{"compound": "Ca2YIn2", "space_group": "P4/mbm, #127", "method": "r2SCAN", "Drude plasma frequency [eV]": 3.24, "r.m.s. Fermi speed [×10⁵ m/s]": 5.08, "figure of merit ρ_0λ [×10⁻¹⁶ Ω m²]": 28.8, "ω_p,min [eV]": 1.47, "maximum plasma energy ħω_p [eV]": 5.22, "ρ_0λ along the best axis [×10⁻¹⁶ Ω m²]": 12.8}
{"compound": "Y8P3S4", "space_group": "C2/m, #12", "method": "r2SCAN", "Drude plasma frequency [eV]": 2.92, "r.m.s. Fermi speed [×10⁵ m/s]": 4.62, "figure of merit ρ_0λ [×10⁻¹⁶ Ω m²]": 30.0, "ω_p,min [eV]": 2.80, "maximum plasma energy ħω_p [eV]": 3.09, "ρ_0λ along the best axis [×10⁻¹⁶ Ω m²]": 27.2}